DFT-r2SCAN gives monoclinic Li3Cu2Be [C2/m] a conventional cell volume of 159.6 Å³ and a number of atoms in the cell of 12.